DFT results

formula	symmetry	functional	cell volume V [Å³]	number of formula units Z	volume per atom [Å³]
Ge5Si3	P3m1	Tersoff (force field)	345.6	2	21.60